Calculated properties

[PBEsol+DMFT at 600 K with a fixed double counting] ZrFeSi (Pnma): magnetic-ion character at the poorer band edge in DMFT, set to 0 if gapless or if a wide band determines the gap = 0.00 %, electronic heat capacity coefficient by DMFT = 36.0 mJ/(mol K²)